First-principles data

Calculations on Li on the Zn site (LiZn) in barium zinc niobate (P-3m1) (under the most favorable growth conditions for the defect) with r2SCAN with HSE06 band edges yield a formation energy with the Fermi level at midgap of -0.27 eV.

Calculations on Ta on the Mo site (TaMo) in 3R-molybdenum diselenide (under the most favorable growth conditions for the defect) with r2SCAN+rVV10 with HSE06 band edges yield a formation energy with the Fermi level at midgap of -0.42 eV.

With r2SCAN+rVV10 with HSE06 band edges, we obtain for C on the P site (CP) in NaP15 (P-1) (2i site, fractional coordinates 0.02, 0.44, 0.34, growth regime where this defect forms most readily) a formation energy with the Fermi level at midgap of 1.86 eV.

With r2SCAN with HSE06 band edges, we obtain for a missing Ga atom (VGa) in BaGaBO3F2 (P63/m) (under the most favorable growth conditions for the defect) a formation energy with the Fermi level at midgap of 3.17 eV.

Calculations on H in an interstitial position (H_i) in MgAg2SiSe3S (Cm) (under the most favorable growth conditions for the defect) with r2SCAN with HSE06 band edges yield a formation energy with the Fermi level at midgap of 1.67 eV.

Calculations on a missing Te atom (VTe) in In2TeSe (P-6m2) (under the most favorable growth conditions for the defect) with r2SCAN+rVV10 with HSE06 band edges yield a formation energy with the Fermi level at midgap of 0.85 eV.

Calculations on H in an interstitial position (H_i) in ZnAg2SiS4 (Pc) (under the most favorable growth conditions for the defect) with r2SCAN with HSE06 band edges yield a formation energy with the Fermi level at midgap of 1.55 eV.

With r2SCAN with HSE06 band edges, we obtain for a missing Pb atom (VPb) in Ti2ZrPb3O9 (Pmm2) (2g site at (0, 0.33, 0.0), under growth conditions most favorable to the defect) (remark: further charges may be stable) a formation energy with the Fermi level at midgap of 0.14 eV.

With r2SCAN with HSE06 band edges, we obtain for Ge on Zn's site in ZnInGaO4 (R3m) (in the growth that favours it most) (remark: further charges may be stable) a formation energy with the Fermi level at midgap of -2.26 eV.

Calculations on F on O's site in monoclinic LaTaO4 (P21/c) (site 4e at 0.16 -0.01 0.14, in the growth that favours it most) with r2SCAN with HSE06 band edges (remark: further charges may be stable) yield a formation energy with the Fermi level at midgap of -1.21 eV.

With r2SCAN with HSE06 band edges, we obtain for S vacancy in KS2O3 (Cc) (site 4a at 0.38 0.14 0.84, in the growth that favours it most) (remark: further charges may be stable) a formation energy with the Fermi level at midgap of 0.52 eV.

With r2SCAN with HSE06 band edges, we obtain for S on the Cl site (SCl) in Tm4O7BCl (P21/c) (under the most favorable growth conditions for the defect) a formation energy with the Fermi level at midgap of 0.41 eV.

Calculations on a Zn antisite on the Ge site (ZnGe) in zinc metagermanate ilmenite (under the most favorable growth conditions for the defect) with r2SCAN with HSE06 band edges yield a formation energy with the Fermi level at midgap of 2.84 eV.

With r2SCAN+rVV10 with HSE06 band edges, we obtain for N on the Te site (NTe) in AlInMgTe4 (I-4) (under the most favorable growth conditions for the defect) (remark: further charges may be stable) a formation energy with the Fermi level at midgap of 3.28 eV.

With r2SCAN with HSE06 band edges, we obtain for a missing O atom (VO) in titanium oxysulfate (Pnma) (4a (0, 0, 0), allowed μi giving the lowest defect ΔHf) (remark: further charges may be stable; The perfect crystal gains by a distortion that a defect or a carrier set off in another calculation, so it is probably unstable at 0 K, and these numbers are for the undistorted form) a formation energy with the Fermi level at midgap of -0.11 eV.

Calculations on a missing P atom (VP) in Ga5P3Se3 (Pmm2) (growth environment most conducive to this defect, lattice site 1c (0.5, 0, 0.75)) with r2SCAN with HSE06 band edges (remark: further charges may be stable) yield a formation energy with the Fermi level at midgap of 2.45 eV.

Calculations on N on the Te site (NTe) in BiSbTe3 (R3m) (3a (0, 0, 0.82), allowed μi giving the lowest defect ΔHf) with r2SCAN+rVV10 with HSE06 band edges yield a formation energy with the Fermi level at midgap of 2.79 eV.

With r2SCAN with HSE06 band edges, we obtain for Ga vacancy in GaAlN2 (I-42d) (in the growth that favours it most) a formation energy with the Fermi level at midgap of 7.30 eV.

Calculations on Ge on B's site in zinc-blende BP (F-43m) (in the growth that favours it most) with r2SCAN with HSE06 band edges (remark: further charges may be stable) yield a formation energy with the Fermi level at midgap of 1.84 eV.

Calculations on S on O's site in In2O(PO4) (P-1) (site 2i at 0.26 0.99 0.04, in the growth that favours it most) with r2SCAN with HSE06 band edges yield a formation energy with the Fermi level at midgap of 1.34 eV.

With r2SCAN with HSE06 band edges, we obtain for Ti vacancy in BaMg3TiN4 (Cm) (in the growth that favours it most) (remark: further charges may be stable) a formation energy with the Fermi level at midgap of 5.08 eV.

Calculations on C on the P site (CP) in Ca5P8 (C2/m) (4i site, fractional coordinates 0.45, 0, 0.34, growth regime where this defect forms most readily) with r2SCAN with HSE06 band edges (remark: further charges may be stable) yield a formation energy with the Fermi level at midgap of 2.83 eV.

Calculations on Dy on the Ba site (DyBa) in SnGaBaH (P3m1) (Δμ from equilibrium with the host's decomposition products) with r2SCAN with HSE06 band edges yield a formation energy with the Fermi level at midgap of 1.45 eV.

Calculations on Cr on In's site in zinc-blende InP (F-43m) (in the growth that favours it most) with r2SCAN+rVV10 with HSE06 band edges yield a formation energy with the Fermi level at midgap of 1.60 eV.

With r2SCAN with HSE06 band edges, we obtain for H in an interstitial position (H_i) in NbAlBaO5 (C2/c) (under the most favorable growth conditions for the defect) a formation energy with the Fermi level at midgap of -0.25 eV.

Calculations on Si vacancy in Ge2SiS4 (P21/c) (in the growth that favours it most) with r2SCAN+rVV10 with HSE06 band edges (remark: further charges may be stable) yield a formation energy with the Fermi level at midgap of 1.51 eV.

With r2SCAN+rVV10 with HSE06 band edges, we obtain for Ag vacancy in AgIn3P2Se2 (P-4m2) (in the growth that favours it most) a formation energy with the Fermi level at midgap of 0.54 eV.

With r2SCAN with HSE06 band edges, we obtain for interstitial H in SnB4O7 (Pmn21) (in the growth that favours it most) a formation energy with the Fermi level at midgap of 1.63 eV.

Calculations on F on the Te site (FTe) in skippenite (Bi2TeSe2) (under the most favorable growth conditions for the defect) with r2SCAN+rVV10 with HSE06 band edges yield a formation energy with the Fermi level at midgap of 0.67 eV.

With r2SCAN+rVV10 with HSE06 band edges, we obtain for interstitial Hg in MgHgSe2 (P3m1) (in the growth that favours it most) (remark: further charges may be stable) a formation energy with the Fermi level at midgap of 0.91 eV.

Calculations on Mo on Si's site in 3C-SiC (F-43m) (in the growth that favours it most) with r2SCAN with HSE06 band edges yield a formation energy with the Fermi level at midgap of 3.29 eV.

Calculations on F on O's site in Sc6MoO12 (R-3) (site 18f at 0.03 0.18 0.88, in the growth that favours it most) with r2SCAN with HSE06 band edges (remark: further charges may be stable) yield a formation energy with the Fermi level at midgap of -0.86 eV.